Computed values

When tetragonal HfZr₃Pt₂ [P4mm] is calculated with DFT (LDA), the average DOS within approximately ±0.2 eV of the Fermi level is 0.521 states/eV per atom.

We ran BLYP on monoclinic Ca₂Ga₃Si [Cm] and found that its average DOS within approximately ±0.2 eV of the Fermi level is 0.381 states/eV per atom.

When hexagonal ZrNbC [P-62m] (in the ZrWC lattice) is calculated with DFT-HSE06, the average DOS within approximately ±0.2 eV of the Fermi level is 0.534 states/eV per atom.

When tetragonal Ru₂PtAl₃ [P4/mmm] is calculated with DFT-PBEsol, the average DOS within approximately ±0.2 eV of the Fermi level is 0.477 states/eV per atom, the arithmetic mean of the Voigt and Reuss shear moduli is 104.8 GPa, the Young's modulus (Voigt–Reuss–Hill average) is 270.4 GPa, the elastic stiffness c11 is 319.7 GPa, the elastic stiffness c12 is 176.8 GPa and the elastic stiffness c13 is 143.8 GPa.

When Sc6Al2CN [Fm-3m] (+1.2% uniaxial strain along [111]) is calculated with DFT-r2SCAN, the average DOS within approximately ±0.2 eV of the Fermi level is 0.319 states/eV per atom, the E(ε) − E(0) is 1.686 meV/atom and the uniaxial stress (+ tensile, − compressive) is 2.529 GPa.

Experiment gives unstrained MnAl (τ, P4/mmm) an ordered moment of 1.94 μB (for Mn). We ran MS-PBEl on tetragonal MnAl [P4/mmm] (ε_[001] = -2.25%, uniaxial) and found that its average DOS within approximately ±0.2 eV of the Fermi level is 0.484 states/eV per atom, its avg. Fermi velocity v_F is 5.026 10⁵ m/s, its DOS spin polarization near E_F is -41.61 %, its highest spin moment of any atom is 2.534 μB, its E(ε) − E(0) is 3.612 meV/atom and its uniaxial stress (+ tensile, − compressive) is -3.156 GPa.